formula, space group, system, functional, remark, result, measured
In2SnBi2, C2/m, "under biaxial strain of +1% in the (100) plane, other dimensions fixed", GGA-PBEsol, doubtful, electronic DOS in a window of about ±0.2 eV centered on the Fermi energy 0.462 states/eV per atom, -
Bi4Si3O12, I-43d, electrons, HSE06 with spin–orbit coupling, -, peak thermoelectric power factor per relaxation time at 300 K 9.0 ×10¹⁰ W/(m K² s); peak thermoelectric power factor per relaxation time at 600 K 9.9 ×10¹⁰ W/(m K² s); peak thermoelectric power factor per relaxation time at 900 K 10 ×10¹⁰ W/(m K² s), -
ZrAgAl2, P4/mmm, -, r2SCAN meta-GGA, -, modulus of rigidity (G) 64.4 GPa; Young's modulus of elasticity 162 GPa; lateral contraction ratio ν 0.26; ρ_calc 5.95 g/cc; hydrostatic bulk modulus 113 GPa; universal anisotropy index (5G_V/G_R + K_V/K_R − 6) 0.32, -
ScRhAl, Imma, -, r2SCAN meta-GGA, -, real relative permittivity (n² − k²) at 633 nm -2.7; imaginary part of the dielectric function at 633 nm 16, -
cubic AlP, -, -, HSE06+D3, -, total (electronic + ionic) dielectric constant 9.2, static permittivity = 9.8 (zincblende)
NaNbS2, P63/mmc, -, HSE06 hybrid DFT, -, calculated E_g (direct) 1.75 eV, -
Na5BiTe4, Immm, -, r²SCAN shifted to the HSE06 gap with spin–orbit coupling, -, calculated absorption onset energy minus bandgap 0.39 eV; direct absorption onset at α = 10 μm⁻¹ 1.77 eV; direct optical absorption coefficient α at λ = 589 nm 33 per μm; photovoltaic efficiency limit of a 0.5 μm film from direct optical transitions 21.8 %, -
Sc7Sn3C2, Cmmm, -, r2SCAN meta-GGA, -, C55 71.9 GPa; C66 64.3 GPa, -
Mg8Rh2Pd, C2/m, "(010) surface, outermost layer Mg8Rh2Pd, subsurface Mg8Rh2Pd", r2SCAN meta-GGA, -, WF 3.83 eV, -
C6H16O4P2, P-1, -, HSE06+D3, doubtful, hole effective mass m_h* harmonically averaged over directions 1.719 m0, -
MnPt2Zn, I4/mmm, -, r2SCAN meta-GGA, -, Zn quadrupolar coupling magnitude 4.12 MHz; highest Zn NQR frequency 1.24 MHz, -
Ca2Au3In4Si2, Cmmm, -, r2SCAN meta-GGA, -, modulus of rigidity (G) 26.5 GPa; Young's modulus of elasticity 71.1 GPa; lateral contraction ratio ν 0.34; ρ_calc 7.87 g/cc; hydrostatic bulk modulus 72.4 GPa; universal anisotropy index (5G_V/G_R + K_V/K_R − 6) 0.44, -